{"formula": "ThLi2N2", "sg": "P-3m1, no. 164", "case": "bands: hse06, direction: fastest, kelvin: 300, field: 100, length: 50, height: 1.0", "xc": "ensemble Monte Carlo (on r2SCAN's valleys corrected by HSE06, with an input set by hand)", "remark": "with an input chosen by hand", "maximum drift velocity of electrons [10⁷ cm/s]": 0.968, "field at which electrons reach 90% of their maximum velocity [kV/cm]": 670, "fall of the electrons' velocity between the field of its maximum and twice that field [%]": 13, "drift velocity of electrons at 100 kV/cm [10⁷ cm/s]": 0.36, "mean energy of electrons at 100 kV/cm [eV]": 0.046, "mean velocity of electrons over their first 50 nm at 100 kV/cm [10⁷ cm/s]": 0.35}